Q: What does DFT (r2SCAN) give for BaLa₂MnN₄ [Cmcm]?
A: The atomic volume is 17.7 Å^3/atom.

Q: What does HSE06 with spin–orbit coupling give for electrons in SrAgScTe3 [P21/m]?
A: The S at carrier concentration 1e+18 cm⁻³ and T = 300 K is -436 uV/K, the S at carrier concentration 1e+19 cm⁻³ and T = 300 K is -244 uV/K and the S at carrier concentration 1e+20 cm⁻³ and T = 300 K is -86 uV/K.

Q: What does r2SCAN with spin–orbit coupling give for Sc₈CoAg₂ [C2/m]?
A: The m_orb(Co) for M ∥ b is 0.041 μ_B.

Task: estimate the DFT (r2SCAN) result for CaAg(SeO4)2 [C2/m].
Answer: atomic volume 14.8 Å^3/atom

Q: What does r2SCAN+U give for LiPuF₄ [I4₁/a]?
A: The atomic volume is 13.2 Å^3/atom.

Task: estimate the B1WC result for Li₂MgSiS₄ [I4̄] (biaxially strained by +2% in the (001) plane).
Answer: computed energy gap 4.42 eV

Task: estimate the DFT (r2SCAN) result for CsLuP₂O₇ [P2₁/c].
Answer: hole effective mass at 19° from the normal to the ab plane 11 mₑ, hole effective mass along [010] 12 mₑ and m* of holes at 19° from the a-axis 48 mₑ

Q: What does DFT (r2SCAN) give for SrTeF₆ [Fdd2]?
A: The density is 4.13 g/cm^3, the formation energy with respect to competing phases is 21 meV atom⁻¹ and the cohesive energy per atom is 4.15 eV/atom.

Task: estimate the DFT (r2SCAN) result for TmYO₂(CN₂) [P3m1] (remark: 4f levels left out).
Answer: energy above the hull (EAH) 3 meV atom⁻¹ and density 5.78 g/cm^3

Task: estimate the hybrid DFT (HSE06) result for Ag₃Mg₂P₅O₁₆ [P2/c].
Answer: computed direct gap Eg^dir 4.64 eV and computed Eg (with SOC) 4.41 eV

Task: estimate the r2SCAN+U result for Mn₆(PO₄)₄·H₂O [Cc].
Answer: occupation n_3d per Mn atom 5.2, manganese 3d band centre (filled states only, valence band top at zero) -2.28 eV, occupation n_1s per H atom 0.4, hydrogen 1s band centre (filled states only, valence band top at zero) -8.24 eV, occupation n_3p per P atom 1.0 and phosphorus 3p band centre (filled states only, valence band top at zero) -6.35 eV

Q: What does DFT (r2SCAN) give for Rb4KTlCd2Ga2Se8 [P21] (temperature: 300)?
A: The highest principal lattice thermal conductivity (LTC) at 300 K from an r2SCAN phonon BTE calculation is 0.36 W/m-K, the isotopically pure average lattice thermal conductivity at 300 K (r2SCAN, BTE) is 0.27 W/m-K, the four-phonon contribution to the total scattering rate of heat-carrying phonons at 300 K (BTE, r2SCAN) is 17.0 %, the thermal-conductivity-weighted median phonon mean free path at 300 K from r2SCAN BTE calculations is 10.4 nm, the r2SCAN phonon thermal conductivity in the a direction at 300 K from Boltzmann transport theory is 0.22 W/m-K and the κ_lat,b (300 K, BTE, r2SCAN) is 0.36 W/m-K.

Q: What does DFT (r2SCAN) give for Ti2SiN [P63/mmc]?
A: The bulk modulus B is 194 GPa.

Q: What does r2SCAN+U give for Li₂Fe₂Si₄O₁₁ [P1̄]?
A: The energy above the hull (EAH) is 5 meV atom⁻¹ and the density is 3.28 g/cm^3.

Q: What does DFT (r2SCAN) give for La₃YSc₄O₁₂ [Pm]?
A: The density is 5.57 g/cm^3, the formation energy with respect to competing phases is 13 meV atom⁻¹ and the cohesive energy per atom is 7.13 eV/atom.

Task: estimate the DFT (r2SCAN) result for CuPt₄S₈ [R3̄m].
Answer: ħω_p 2.62 eV, Fermi velocity vF (rms) 5.21 ×10⁵ m/s, electrical resistivity times electron MFP 41.4 ×10⁻¹⁶ Ω m², minimum plasma energy ħω_p 1.89 eV, maximum plasma frequency 2.92 eV and resistivity scaling figure of merit ρλ for the best axis 33.6 ×10⁻¹⁶ Ω m²